{"formula": "ZnCd2Hg3S3Te3", "sg": "Cm", "xc": "DFT (LDA)", "unit cell volume (24 atoms) [Å³]": 669.4}
{"formula": "VMo3", "sg": "P4/mmm", "xc": "MS2", "volume of the unit cell [Å³]": 59.74, "number of atoms in the cell": 4}